Simulation summary

r²SCAN predicts that AuKRbP (space group Ama2) (remark: doubtful) has an ε$_{s}$ of 12.2.